| crystal | symmetry | system | method | remark | result |
|---|---|---|---|---|---|
| monoclinic Al2Ca3P4 | C2/c | Al-on-P antisite defect, site 8f at 0.11 0.33 0.48 | DD-RSH-CAM | further charges may be stable | charge-state transition level (0/+) referenced to the VBM 0.72 eV; charge-state transition level (0/+) under the CBM 1.40 eV; charge-state transition level (-/0) referenced to the VBM 1.08 eV; charge-state transition level (-/0) under the CBM 1.04 eV; charge-state transition level (2-/-) referenced to the VBM 1.61 eV; charge-state transition level (2-/-) under the CBM 0.51 eV |
| orthorhombic Co2LaSi | Cmcm | - | r2SCAN | - | mean-field ordering temperature 1180 K; Weiss temperature 765 K; width of the magnon spectrum 1240 meV |
| orthorhombic TcK5O4F2 | Amm2 | - | HSE06 | - | calculated bandgap 2.65 eV |
| 8H-SiC | P63mc | C vacancy, site 2b at 1/3 2/3 0.22 | HSE06 | - | charge-state transition level (+/2+) referenced to the VBM 1.68 eV; charge-state transition level (+/2+) under the CBM 0.97 eV; charge-state transition level (0/+) referenced to the VBM 1.78 eV; charge-state transition level (0/+) under the CBM 0.87 eV |
| monoclinic InNbO4 (indium niobate) | P2/c | - | HSEsol | - | calculated bandgap 4.91 eV |
| rhombohedral Al12PdMg16 | R3m | - | r2SCAN | - | average QTAIM atomic volume of Mg 8.0 Å^3; average QTAIM atomic volume of Pd 29.6 Å^3; average QTAIM atomic volume of Al 33.6 Å^3 |
| NiAs-type AlAs | P63/mmc | +1.2% biaxial strain in the (0001) plane | LDA | - | electronic density of states near the Fermi level (within about 0.2 eV) 0.180 states/eV per atom; average Fermi velocity 7.181 10⁵ m/s; energy difference ΔE with respect to the unstrained lattice 2.151 meV atom⁻¹; average in-plane stress (tensile positive) 1.756 GPa |
| C12H14Cl4N2O2U | P-1 | - | r2SCAN+rVV10 | - | calculated bandgap 2.62 eV |
| RhPt4Cu7 | P-3m1 | - | r2SCAN | - | plasma frequency 6.23 eV; rms Fermi velocity ⟨v_F²⟩^(1/2) 6.43 ×10⁵ m/s; ρ_0 × λ 8.97 ×10⁻¹⁶ Ω m²; ω_p,min 3.95 eV; largest principal value of ω_p 7.10 eV; ρ_0λ along the best axis 7.07 ×10⁻¹⁶ Ω m² |
| monoclinic Sr2Nb2O7 (strontium pyroniobate) | C2/m | (1 1 0) surface plane, 16.9 Å film | HSE06 | - | E_vac − E_VBM 7.21 eV |
| monoclinic BiY4Te2Se | P2/m | - | r2SCAN+rVV10 | - | position of the reflectivity dip 510 nm; reflectance R(λ_dip) 25 % |
| L12 Ni3Ge | - | Be-on-Ge substitution, 1 in 8 | PBEsol | - | electronic density of states near the Fermi level (within about 0.4 eV) 0.821 states/eV per atom; spin polarization near the Fermi level -2.92 %; total magnetic moment per cell 0.590 Bohr magnetons; maximum atom-resolved spin moment 0.032 Bohr magnetons |
| SnO2(110) covered by Co(0001) | - | - | r2SCAN+rVV10 | this method failed a lab check: a work of adhesion's change between two substrates | work of separation 1.87 J/m^2; min(W_sep, 2γ_metal) 1.87 J/m^2; contact angle 105 degrees |
| GeH on HfSSe | - | - | r2SCAN+rVV10 with HSE06 band edges | unreliable, as it has next to no gap | conduction band offset E_c(GeH) − E_c(HfSSe) 1.63 eV |
| hexagonal Rh2Th | P63/mmc | - | HSE06 + spin-orbit coupling | - | thermopower S (undoped, T = 300 K) 1 uV/K; thermopower S (undoped, T = 600 K) 9 uV/K; thermopower S (undoped, T = 900 K) 12 uV/K |
| wurtzite beryllium telluride | P63mc | - | r2SCAN | - | total magnetic moment per atom 0.00 Bohr magnetons per atom |